Calculated properties

[HSE06 + SOC] interface of Sn₀.₀₆₂₅Ge₀.₉₃₇₅ with Ga₀.₈₇₅In₀.₁₂₅As, strained to GaAs (110) (remark: this method failed a lab check: barrier for electrons): electron barrier from the first layer into the second = -0.0136 eV
[HSE06 + SOC] interface of Ge0.75Si0.25 with Sn0.125Si0.875, strained to Ge0.75Si0.25 (001): electron barrier from the first layer into the second = -0.407 eV, calculated first layer's gap = 0.925 eV
[HSE06 + SOC] interface of Ga₀.₈₁₂₅Al₀.₁₈₇₅N with Al₀.₆₈₇₅In₀.₃₁₂₅N, strained to GaN (0001): electron barrier from the first layer into the second = -0.419 eV, calculated first layer's gap = 3.572 eV
[a dielectric-dependent hybrid + SOC] interface of calcium stannate with KSb₀.₅Nb₀.₅O₃, strained to KSbO₃ (001) (remark: this method failed a lab check: barrier for electrons): electron barrier from the first layer into the second = -0.022 eV